Computed values

ZnAl4P4S [R3m] / HSE / conventional cell volume (hexagonal axes, Z = 6) 1227 Å³
W2SiC [Imm2] / GGA-PBEsol / conventional cell volume (8 atoms) 100.5 Å³
Rb2PtF6 [P-3m1] / r²SCAN+rVV10 / conventional cell volume (9 atoms) 140.9 Å³
Ga2Al3O8 [C2/m] / r²SCAN+D3(BJ) / conventional cell volume 250.5 Å³ / number of atoms in the cell 26
CdCuAl4O8 [F-43m] / PBE+U / conventional cell volume (56 atoms) 577.7 Å³
CaV2O6 [C2/m] / BLYP / conventional cell volume (18 atoms) 282.1 Å³
AgHgTeI [R3m] / r²SCAN+rVV10 / conventional cell volume (hexagonal axes, Z = 3) 419.4 Å³ / volume per atom 34.95 Å³
orthorhombic PtSi [Pnma] / HSE / conventional cell volume (Z = 4) 119.4 Å³ / volume per atom 14.92 Å³